When MgBiAsO<sub>4</sub> in Cm is calculated with r2SCAN+D3(BJ)-ATM, the volume of the conventional unit cell is 196.7 Å³ and the number of formula units Z is 2.

We ran r²SCAN on Ta<sub>2</sub>Nb<sub>5</sub>V<sub>5</sub> in P2/m and found that its volume of the conventional unit cell is 194.1 Å³ and its number of atoms in the cell is 12.

We ran HSE06 on Ag4Cl2IBr in Aem2 and found that its volume of the conventional unit cell is 975.2 Å³, its number of atoms in the cell is 32 and its volume per atom is 30.47 Å³.

When YCu<sub>5</sub>Al<sub>7</sub> in Imm2 is calculated with r²SCAN, the volume of the conventional unit cell (Z = 2) is 379.9 Å³.

When magnesium niobate in Pbcn is calculated with r2SCAN0, the volume of the conventional unit cell is 400.7 Å³ and the number of formula units Z is 4.

When antimony pentachloride in P6<sub>3</sub>/mmc is calculated with HSEsol, the volume of the conventional unit cell (12 atoms) is 418.1 Å³.

When Mo2Pd5Ir in Amm2 is calculated with LDA, the volume of the conventional unit cell is 226.7 Å³ and the number of formula units Z is 2.

We ran r²SCAN on KRbSn<sub>2</sub>O<sub>3</sub> in R-3m and found that its volume of the conventional unit cell (hexagonal axes, 21 atoms) is 468.4 Å³ and its volume per atom is 22.31 Å³.

We ran r²SCAN on Co<sub>3</sub>CdN in Pm-3m and found that its volume of the conventional unit cell (Z = 1) is 55.80 Å³.

When Mg8AlO in P-3m1 is calculated with r²SCAN, the volume of the conventional unit cell (10 atoms) is 190.5 Å³ and the volume per atom is 19.05 Å³.

When Ba<sub>2</sub>Sr<sub>2</sub>BeO<sub>5</sub> in P-1 is calculated with r²SCAN, the volume of the conventional unit cell (80 atoms) is 1306 Å³.

When YCuO<sub>3</sub> in R-3c is calculated with MACE-MPA-0 (machine-learned potential), the volume of the conventional unit cell (hexagonal axes) is 330.9 Å³ and the number of formula units Z is 6.

We ran PBE on β-niobium subcarbide and found that its volume of the conventional unit cell (9 atoms) is 128.3 Å³.

We ran r2SCAN+rVV10 on Ba2Zn2I in R-3m and found that its volume of the conventional unit cell (hexagonal axes) is 516.1 Å³, its number of formula units Z is 3 and its volume per atom is 34.41 Å³.

We ran PET-MAD-S 1.6 (machine-learned potential) on Ta<sub>5</sub>NbC<sub>6</sub> in Pmmm and found that its volume of the conventional unit cell is 133.5 Å³ and its number of formula units Z is 1.

When SrAgPO<sub>4</sub> in Cmcm is calculated with PBEsol, the volume of the conventional unit cell is 389.1 Å³, the number of atoms in the cell is 28 and the volume per atom is 13.90 Å³.

We ran r²SCAN on TaSn in P213 and found that its volume of the conventional unit cell is 159.5 Å³, its number of formula units Z is 4 and its volume per atom is 19.94 Å³.

We ran SevenNet-l3i5 (machine-learned potential) on HfWN<sub>2</sub> in P-3m1 and found that its volume of the conventional unit cell is 45.13 Å³ and its number of atoms in the cell is 4.

We ran r²SCAN on In2O3 in Pnma and found that its volume of the conventional unit cell is 237.8 Å³ and its number of formula units Z is 4.

We ran PBEsol on Pt<sub>2</sub>NiAg<sub>3</sub> in C2/m and found that its volume of the conventional unit cell is 178.9 Å³ and its number of formula units Z is 2.

When MgIn4Sn4 in I4/mmm is calculated with r²SCAN, the volume of the conventional unit cell (18 atoms) is 470.9 Å³ and the volume per atom is 26.16 Å³.

When Sc2CoAl4Ge2 in I4/mmm is calculated with HSE06, the volume of the conventional unit cell is 301.1 Å³ and the number of formula units Z is 2.

We ran r²SCAN on Li<sub>7</sub>Sn<sub>2</sub> in Imma and found that its volume of the conventional unit cell is 656.3 Å³, its number of atoms in the cell is 36 and its volume per atom is 18.23 Å³.

When TaNbPt in Fmmm is calculated with HSE06, the volume of the conventional unit cell (Z = 8) is 420.3 Å³.

When TiCd2Sn in P4/mmm is calculated with HSE06, the volume of the conventional unit cell (Z = 1) is 80.09 Å³ and the volume per atom is 20.02 Å³.

We ran r²SCAN on BaSi4 in R-3m and found that its volume of the conventional unit cell (hexagonal axes) is 354.9 Å³, its number of atoms in the cell is 15 and its volume per atom is 23.66 Å³.

When TiP2O7 in P21/c is calculated with r²SCAN, the volume of the conventional unit cell (40 atoms) is 534.4 Å³ and the volume per atom is 13.36 Å³.

We ran rigid-ion Morse (force field) on scandium aluminate in R3c and found that its volume of the conventional unit cell (hexagonal axes) is 301.2 Å³ and its number of formula units Z is 6.

When tantalum phosphide in P-6m2 is calculated with PBEsol, the volume of the conventional unit cell is 31.00 Å³ and the number of atoms in the cell is 2.

We ran PBEsol on InGaS<sub>3</sub> in R32 and found that its volume of the conventional unit cell (hexagonal axes, Z = 6) is 597.7 Å³ and its volume per atom is 19.92 Å³.

We ran HSE06 on La<sub>3</sub>AsP in C2/m and found that its volume of the conventional unit cell (Z = 4) is 658.3 Å³.

We ran PBE0 on zinc-blende cadmium selenide and found that its volume of the conventional unit cell (8 atoms) is 231.3 Å³.